Calculated properties

Q: What does r²SCAN give for a (110) slab of ZrW2N4 (Pnnm)?
A: The work function is 4.55 eV.

Task: estimate the PBEsol result for a (110) slab of NbIr8 (I4/mmm) (slab thickness = 5.8 Å).
Answer: work function 5.23 eV

Task: estimate the r²SCAN result for the (110) surface of Y4ZnAl3 (P4/mmm) (7.5 Å film).
Answer: work function 3.67 eV

Q: What does r²SCAN give for a (10-11) slab of CaCu5-type LaCu5 (P6/mmm) (terminated by a half layer of Cu over LaCu2)?
A: The work function is 3.13 eV.